Calculated properties

When tetragonal CoZrSbO6 [P4_2nm, No. 102] is calculated with r²SCAN+U, the volume is 11.6 Å³ per atom.
We ran r²SCAN on trigonal Ti3Nb2Ga [P-3m1, No. 164] and found that its nearest neighbours (Ti–Nb) is 2.73 Å and its nearest neighbours (Ti–Ga) is 2.79 Å.
When HfNi2Ga5 [I4/mmm] is calculated with r²SCAN, the formation energy is -0.41 eV per atom.
When iodine incorporated on the selenium sublattice (site 1 of 7) in trigonal Pt4SSe7 [P3m1, No. 156] (1 in 21) is calculated with r²SCAN+D3(BJ), the lattice constant a is 3.717 Å, the mean distance from the doped site to its 3 nearest neighbours is 2.742 Å and the change in volume per atom is 1.485 %.
When triclinic CsFe2SnBr8 [P1, No. 1] is calculated with r²SCAN+U+rVV10, the energy above hull is 101 meV/atom, the density is 4.18 g/cm³ and the formation energy with spin-orbit coupling is -0.964 eV/atom.
We ran MACE-MPA-0 (machine-learned potential) on tetragonal Ba2PdAgC [P4/mmm, No. 123] and found that its formation energy is -0.07 eV per atom.
We ran r²SCAN on hexagonal Tl3OsF8 [P6_3mc, No. 186] and found that its energy above hull is 40 meV/atom, its cohesive energy is 3.77 eV/atom, its density is 7.41 g/cm³ and its formation energy with spin-orbit coupling is -1.945 eV/atom.
When rock-salt cesium chloride is calculated with r²SCAN+rVV10, the mean phonon frequency (Cs) is 55 cm-1 and the mean phonon frequency (Cl) is 109 cm-1.
We ran r²SCAN + spin-orbit coupling on tetragonal Ti4CrAl3 [P4/mmm, No. 123] and found that its orbital moments (spins along c, Cr) is -0.004 μB and its orbital moments (spins along a, Cr) is -0.004 μB.
We ran r²SCAN on La2IrO6 [P21/c] and found that its Neel temperature is 46 K, its mean field temperature is 65 K, its Curie Weiss temperature is -98 K, its magnon bandwidth is 14 meV, its fastest magnon speed is 8.3 km/s and its slowest magnon speed is 3.7 km/s.
We ran r²SCAN on cubic Rb2Sr2(CO3)3 [I2_13, No. 199] and found that its static dielectric constant is 7.7.
When rhombohedral ZnInAsSe [R3m, No. 160] is calculated with r²SCAN, the density is 5.37 g/cm³, the energy above competing phases is 48 meV/atom and the cohesive energy is 2.89 eV/atom.
When monoclinic NiSiSe3 [C2/m, No. 12] (at 300 K) is calculated with r²SCAN+rVV10, the median speed (heat carriers along the best direction) is 2.5 km/s and the median lifetime (heat carriers along the best direction) is 13 ps.
We ran HSE06 + spin-orbit coupling on rhombohedral zirconium monochloride [R-3m, No. 166] and found that its undoped conductivity over relaxation time (a, 300 K) is 21 ×10¹⁸ per Ω m s, its undoped conductivity over relaxation time (a, 600 K) is 28 ×10¹⁸ per Ω m s, its undoped conductivity over relaxation time (a, 900 K) is 35 ×10¹⁸ per Ω m s and its undoped conductivity over relaxation time (c, 300 K) is 0.56 ×10¹⁸ per Ω m s.
We ran r²SCAN on cubic TbRuGa3 [Pm-3m, No. 221] and found that its field gradient Vzz (Ru) is 3.03 ×10²¹ V/m², its field gradient's asymmetry (Ru) is 0.00, its quadrupole coupling size (Ru) is 33.7 MHz and its highest NQR line (Ru) is 10.1 MHz.
We ran r²SCAN on trigonal SrScAu2Ga2 [P-3m1, No. 164] and found that its states at the Fermi level per eV per atom of its element (Sr 4d) is 0.41, its states at the Fermi level per eV per atom of its element (Sc 3d) is 0.70, its states at the Fermi level per eV per atom of its element (Au 5d) is 0.094, its states at the Fermi level per eV per atom of its element (Ga 4s) is 0.013 and its states at the Fermi level per eV per atom of its element (Ga 4p) is 0.52.